* Mn₃O₈Zn₂ [P6₃mc, hexagonal]: r2SCAN+U electron effective mass mn* (density of states) 1.5 m0, Nc at room temperature 4.7e+19 per cm³, splitting between the lowest CB and the next like-spin CB 0.15 eV, energy separation to the opposite-spin conduction band minimum 0.75 eV, mh 3.8 m0, hole DOS effective mass 3.7 m0
* AgKO₄S [P6₃, hexagonal]: r2SCAN hull distance 29 meV/atom, cohesive energy per atom 4.06 eV per atom, mass per unit volume 3.57 g/cc
* Cl₅KLiPu [C2/c, monoclinic]: r2SCAN+rVV10 net magnetization 0.62 μB/atom
* CrO₆OsRb [P312, trigonal]: r2SCAN abs(m_spin) on Cr (SOC) 1.96 μ_B
* OTi₃Zn₂ [P4₁32, cubic], (310) slab: r2SCAN work function Φ 3.87 eV
* film of TiSi₂(111) [Fddd] on D022 NbGa₃(001): r2SCAN+rVV10 work of separation W_sep 2.34 J/m2, shortest distance across the interface 2.39 angstrom, Φ(TiSi₂) − Φ(NbGa₃) 0.175 eV
* HNSr₂ [R-3m, rhombohedral], electrons in the conduction band: HSE06 + spin-orbit coupling thermopower S with 1e+18 carriers/cm³ at 600 K -640 μV/K, thermopower S with 1e+19 carriers/cm³ at 600 K -442 μV/K, thermopower S with 1e+20 carriers/cm³ at 600 K -250 μV/K, thermopower S with 1e+21 carriers/cm³ at 600 K -97 μV/K
* F₁₀FrLa₃ [Fm-3m, cubic]: r2SCAN electric field gradient Vzz at Fr 0.00 ×10²¹ V/m², electric field gradient Vzz at La 4.10 ×10²¹ V/m², asymmetry parameter of the electric field gradient at La 0.00, La NQCC (absolute value) 20.4 MHz, highest zero-field quadrupole resonance frequency of the La nuclei 4.37 MHz
* Ag2TeO3 [P21/c], (011) surface, ending in O over Te, from the bulk band edges: r2SCAN surface electron affinity (EA) 3.03 eV
* Ga₄MgMnSe₈ [P-4, tetragonal]: r2SCAN+rVV10 elastic modulus c11 58.1 GPa, elastic modulus c12 26.7 GPa, elastic modulus c13 35.4 GPa, elastic modulus c33 60.4 GPa, elastic modulus c44 33.4 GPa, elastic modulus c66 27.1 GPa
* AsGaI₆K₂ [R3, rhombohedral]: r2SCAN+rVV10 V/N 38.9 Å³/atom
* HMgN [Ama2, orthorhombic], (110) slab, thickness t = 3.5 Å: WC VBM depth below vacuum 4.50 eV